PdAg3 (space group Pmmn) | r²SCAN | distance to the convex hull: 10 meV per atom | atomization energy per atom: 3.24 eV per atom | total density of states (TDOS) at E<sub>F</sub>: 0.25 per eV per atom | band value of the electronic specific heat coefficient: 2.32 mJ/(mol K²) | density: 10.73 g/cc
Pd₂HoSi₂ (space group I4/mmm) | r²SCAN | distance to the convex hull: 0.0 meV per atom | total density of states (TDOS) at E<sub>F</sub>: 0.42 per eV per atom | band value of the electronic specific heat coefficient: 4.95 mJ/(mol K²) | density: 8.58 g/cc